DFT results

[r2SCAN] Lu2PbSrO6 [R3]: volume = 14.6 Å³/atom
[PBEsol] TaHgS2 [P63/mmc]: density = 8.96 g/cm³, states at Fermi level = 0.48 per eV per atom
[PBE+D3(BJ)] W2S3Se [Cm], under 1 GPa: lattice constant a = 12.27 Å, lattice constant b = 3.180 Å, lattice constant c = 5.503 Å, density = 8.489 g/cm³, mean distance to the nearest neighbour = 2.424 Å, shortest distance from W to its first shell of neighbours = 2.400 Å
[HSEsol] ZnMg3Te4 [P-43m]: computed least direct gap = 2.74 eV, computed band gap with spin-orbit coupling = 2.45 eV, density = 4.24 g/cm³, energy above competing phases = 13 meV/atom
[r2SCAN+rVV10] CuIn5Se8 [P-42m]: bulk modulus = 37 GPa
[r2SCAN+SOC] Ga3In2As5 [C2]: computed band gap = 0.44 eV [measured: Ga0.6In0.4As (alloy, F-43m): band gap 0.9 eV (polycrystal, direct, n-type, extrapolated to 0 K, optical absorption)]
[r2SCAN, of the electrons alone, at long wavelengths] AlNaSiS4 [I-4]: refractive index = 2.038, birefringence = 0.010
[r2SCAN+D4] Sb2HCl5 [Pm]: density = 3.03 g/cm³
[HSE06] Cu3SbSe4 [I-42m]: formation energy = -0.28 eV/atom [measured: formation enthalpy -178.6 kJ/mol, or -0.2314 eV/atom (298 K, EMF)]
[HSE06] BaPb2S3 [I4/mmm]: formation energy = -1.13 eV/atom
[EAM (force field)] B2 PdMg: elastic constant C11 = 93.05 GPa, elastic constant C12 = 102.1 GPa, elastic constant C44 = 72.27 GPa
[PBEsol] LuLaS2 [P4/mmm]: density of states within about 0.4 eV of the Fermi level = 0.478 states/eV per atom, energy of mixing from LaS and LuS in the Fm-3m structure = 97.42 meV/atom
[PBE] CdHgF4 [I41/amd]: density = 7.50 g/cm³, energy above competing phases = 2 meV/atom, cohesive energy = 2.71 eV/atom
[the Bethe-Salpeter equation (on r2SCAN's bands)] MgCsHF2 [P4/mmm]: binding energy of the lowest singlet exciton by the Bethe-Salpeter equation = 1.313 eV, height of the first bright exciton above the lowest singlet = 0.000 meV, separation of the lowest singlet from the first that isn't dark = 0.000 meV, total oscillator strength of the first bright exciton = 3.77 per nm³, best-polarised oscillator strength of the first bright exciton = 11.3 per nm³, height of the lowest singlet exciton above the lowest triplet = 1117.0 meV
[r2SCAN] MoMgBa2O6 [Fm-3m]: density = 6.14 g/cm³, energy above competing phases = -38 meV/atom, cohesive energy = 5.74 eV/atom
[PBEsol] Ge3C (11-20) surface [R3m], thickness t = 7.3 Å: density of states at the Fermi level = 0.145 states/eV per atom
[r2SCAN with independent particles and HSE06's gap, at 589 nm] Ba3(BO3)As [P63/mmc]: birefringence at 589 nm, if that lies below the direct gap = 0.006, refractive index at 589 nm, if that lies below the direct gap = 2.42
[PBEsol+D3(BJ)] zinc-blende CdTe [F-43m], +3% uniaxial strain along [001], other dimensions held: electron effective mass = 0.05 m_e [measured: unstrained CdTe (zincblende, F-43m): electron mass 0.11 m_e (300 K)]
[r2SCAN+rVV10] ErOBr [R-3m]: density = 7.28 g/cm³, energy above competing phases = 12 meV/atom
[PBE0@PBE] hexagonal La2O3 [P-3m1], under 2.5 GPa: computed smallest direct gap = 6.547 eV [measured: La2O3 (C-form, Ia-3): optical gap 5.6 eV (film, onset of strong absorption, UV absorption edge)]
[r2SCAN] NbTa3C4 [I4/mmm]: density of states within about 0.2 eV of the Fermi level = 0.318 states/eV per atom, shear modulus (Hill average) = 231.7 GPa, Young's modulus (Hill average) = 564.3 GPa, elastic constant C11 = 748.7 GPa, elastic constant C12 = 121.3 GPa, elastic constant C13 = 129.9 GPa
[PBEsol] Hf11GaN12 [R3m]: density = 13.26 g/cm³, states at Fermi level = 0.26 per eV per atom
[r2SCAN] BiEuLi [Pnma]: density = 7.36 g/cm³, energy above competing phases = -87 meV/atom, cohesive energy = 2.98 eV/atom, states at Fermi level = 0.08 per eV per atom
[PBEsol] wurtzite GaP [P63mc], +4.5% equibiaxial strain in (11-20), other strain components zero: lowest optical phonon at the zone centre (negative if imaginary) = 79.63 cm⁻¹